Calculated properties

## Al2B2AsP3 (space group Pm)
DFT-PBEsol results
lowest optical phonon at the zone centre (negative if imaginary): 93.42 cm⁻¹

## MgTaCu2 (space group P4/mmm), on the lattice of MgTaRu2
DFT-r2SCAN results
lowest optical phonon at the zone centre (negative if imaginary): 135.5 cm⁻¹

## CdPt$_4$Ba (space group F$\bar{4}$3m), +2% biaxial (001) strain at constant perpendicular cell length
PET-MAD-S 1.6 (machine-learned potential) results
lowest optical phonon at the zone centre (negative if imaginary): 62.20 cm⁻¹

## Mo$_3$NbTi$_4$C$_4$ (space group R3m)
DFT-PBEsol results
lowest optical phonon at the zone centre (negative if imaginary): 140.9 cm⁻¹